Within PBEsol, Sc<sub>4</sub>SiGeS<sub>2</sub> (P2/m, No. 10) is found to have a unit cell volume of 148.3 Å³ and a number of atoms in the cell of 8.
Within r²SCAN, UCoGa (P-62m) (remark: doubtful) is found to have a volume of the conventional unit cell of 149.7 Å³ and a number of formula units Z of 3.
Within HSE06, Cd<sub>2</sub>OSe (I-42d, No. 122) is found to have a conventional cell volume (16 atoms) of 345.8 Å³.
Within PBEsol, Cr5PtNi4 (P4/mmm) is found to have a cell volume of 112.9 Å³ and a number of formula units Z of 1.
Ge<sub>3</sub>Si<sub>2</sub>C<sub>3</sub> (P3m1, No. 156) was studied in LDA, where its volume of the conventional unit cell (8 atoms) equals 109.1 Å³.
Within PBEsol, Rb2TaSBr5 (I4mm) is found to have a unit cell volume (Z = 2) of 563.3 Å³.
Within r²SCAN, CdSb<sub>2</sub>O<sub>6</sub> (P-31m, No. 162) is found to have a cell volume V of 115.6 Å³ and a number of formula units Z of 1.
CaIn<sub>2</sub>O<sub>4</sub> (Fd-3m, No. 227) was studied in r2SCAN+rVV10, where its unit cell volume (56 atoms) equals 792.4 Å³.
HfCuGa (P6<sub>3</sub>/mmc, No. 194) was studied in r2SCAN+SOC, where its conventional cell volume equals 95.67 Å³ and its number of formula units Z equals 2.
TaCu (Cmcm, No. 63) was studied in EAM (force field) (remark: doubtful: it relaxed to a cell whose proportions differ from the given one's by over 8%), where its unit cell volume equals 114.4 Å³ and its number of atoms in the cell equals 8.
SiH<sub>4</sub> (C2/c, No. 15) was studied in LDA (remark: doubtful: it relaxed to a cell whose proportions differ from the given one's by over 8%), where its conventional cell volume equals 206.4 Å³ and its number of formula units Z equals 4.
Within r2SCAN+rVV10, tetragonal double perovskite Sr<sub>2</sub>GaSbO<sub>6</sub> is found to have a cell volume (Z = 2) of 241.8 Å³ and a volume per atom of 12.09 Å³.